| compound | space group | theory | remark | result |
|---|---|---|---|---|
| trigonal MnPdCoFe3 | P3m1 | r2SCAN meta-GGA | another spin order may be lower | total magnetic moment per formula unit 14.40 μB |
| tetragonal In5Ru8Hf5 | I4/m | r2SCAN meta-GGA | - | magnetic moment per formula unit 0.00 μB |
| orthorhombic SiTe | Fmmm | r2SCAN+D4 | - | total spin moment 0.00 μB/formula unit |
| tetragonal FeP2O6 | I4122 | r2SCAN+U | - | total spin moment per formula unit 0.00 μB |
| rhombohedral CrFrTe2 | R-3m | DD-r2SCANH | another spin order may be lower | net magnetic moment 3.0 μB/formula unit |
| orthorhombic MnEuSbF | Pmmn | SOGGA11-X | - | total spin moment per formula unit 0.00 μB |
| monoclinic RuScSr2O6 | C2/m | DFT (PBEsol) | other calculations of this phase find no net moment | magnetic moment per formula unit 2.86 μB |
| orthorhombic Si2CN4 | Aea2 | HSE06 hybrid DFT | - | total magnetic moment per formula unit 0.00 μB |